compound & space group & case & functional & remark & result \\
\hline
SrCa8As6 & R-3 & H in an interstitial position & r2SCAN+rVV10 with HSE06 band edges & - & (−1/+1) thermodynamic transition level above the valence band edge 0.74 eV; (−1/+1) thermodynamic transition level below the conduction band edge 1.31 eV \\
Nb2MoO8 & P1 & Nb-site W, site 1a at 0 0 0 & DFT-HSE06 & further charges may be stable & (0/+1) thermodynamic transition level above the valence band edge 2.88 eV; donor ionization energy (0/+1) 0.41 eV \\
BiGaTe & Cm & Te vacancy, site 2a at 0.78 0 0.21 & DFT-HSE06 & - & (0/+2) thermodynamic transition level above the valence band edge 0.20 eV; (0/+2) thermodynamic transition level below the conduction band edge 1.30 eV; acceptor ionization energy (−1/0) 0.94 eV; (−1/0) thermodynamic transition level below the conduction band edge 0.55 eV; (−2/−1) thermodynamic transition level above the valence band edge 1.29 eV; (−2/−1) thermodynamic transition level below the conduction band edge 0.20 eV \\
Sr3AlP3 & Cmce & H in an interstitial position & DD-RSH-CAM & - & (−1/+1) thermodynamic transition level above the valence band edge 1.57 eV; (−1/+1) thermodynamic transition level below the conduction band edge 0.44 eV \\
LiBeP & P4/nmm & interstitial Li & DD-RSH-CAM & - & (0/+1) thermodynamic transition level above the valence band edge 1.90 eV; donor ionization energy (0/+1) 0.02 eV \\
Mg2HgSe3 & Cc & Hg vacancy & DFT-HSE06 & further charges may be stable & (0/+2) thermodynamic transition level above the valence band edge 0.84 eV; (0/+2) thermodynamic transition level below the conduction band edge 1.36 eV; (−2/0) thermodynamic transition level above the valence band edge 1.00 eV; (−2/0) thermodynamic transition level below the conduction band edge 1.20 eV \\
CaAl2SiO6 & Cc & Mn on Al's site, site 4a at 0.3 0.4 0.97 & DFT-HSE06 & further charges may be stable & (+1/+2) thermodynamic transition level above the valence band edge 0.87 eV; (+1/+2) thermodynamic transition level below the conduction band edge 5.77 eV; (0/+1) thermodynamic transition level above the valence band edge 2.47 eV; donor ionization energy (0/+1) 4.17 eV; acceptor ionization energy (−1/0) 3.81 eV; (−1/0) thermodynamic transition level below the conduction band edge 2.84 eV \\
Cd2ZnTe2Se & Cmc21 & Se vacancy & DD-RSH-CAM & - & (0/+2) thermodynamic transition level above the valence band edge 0.84 eV; (0/+2) thermodynamic transition level below the conduction band edge 1.37 eV; (−2/0) thermodynamic transition level above the valence band edge 2.19 eV; (−2/0) thermodynamic transition level below the conduction band edge 0.01 eV \\